DFT results

Crystal; Space group; Functional; K0 [GPa]
CuAlP4; P21/c; r²SCAN; 87